Simulation summary

With GGA-PBEsol, we obtain for Ta6V7 (R-3m, No. 166) a volume of the unit cell (hexagonal axes) of 595.1 Å³ and a number of formula units Z of 3.
Calculations on Ba8Fe7GaSi4O28 (P1) with r²SCAN+U yield a unit cell volume of 745.9 Å³ and a number of atoms in the cell of 48.